r2SCAN gives Bi4O5S [Ccc2] a net magnetic moment μ of 0.00 Bohr magnetons per atom.

r2SCAN gives GaLuO3 [R-3] a net magnetic moment μ of 0.00 Bohr magnetons per atom.

r2SCAN predicts that O5Ta4 [I41/amd] has a net magnetic moment μ of 0.00 Bohr magnetons per atom.

r2SCAN predicts that BaBiGdO6Sr [P-1] (remark: the magnetic order is undecided) has a net magnetic moment μ of 0.00 Bohr magnetons per atom.

HSE06 gives P2Si7Zn [R3m] a net magnetic moment μ of 0.00 Bohr magnetons per atom.

r2SCAN gives IrP27Zr26 [Fm-3m] a net magnetic moment μ of 0.00 Bohr magnetons per atom.

r2SCAN+rVV10 predicts that NiAuBi2 [P-3m1] has a net magnetic moment μ of 0.00 Bohr magnetons per atom.

r2SCANh gives Ge2O6Ti [C2/c] a net magnetic moment μ of 0.00 Bohr magnetons per atom.

HSE06+D3 predicts that Ga15S16Sb [P3m1] has a net magnetic moment μ of 0.00 Bohr magnetons per atom.

PBEsol gives Mg2MnS6Y2 [C2/m] (cell parameters taken from Mg2Sc2MnS6) a net magnetic moment μ of 0.45 Bohr magnetons per atom.

r2SCAN gives CrPtZn2 [Fm-3m] a net magnetic moment μ of 0.00 Bohr magnetons per atom.

r2SCAN+rVV10 predicts that Fr2HSb [I4mm] has a net magnetic moment μ of 0.00 Bohr magnetons per atom.

r2SCAN predicts that FeNi2Rh3 [Cmmm] has a net magnetic moment μ of 1.26 Bohr magnetons per atom.

r2SCAN+D4 predicts that C16H20B2N2 [P21/c] has a net magnetic moment μ of 0.00 Bohr magnetons per atom.

r2SCAN+rVV10 predicts that Se6Sn2Zr [I4/mmm] has a net magnetic moment μ of 0.00 Bohr magnetons per atom.

r2SCAN predicts that Pd12TiV3 [P4/mmm] has a net magnetic moment μ of 0.00 Bohr magnetons per atom.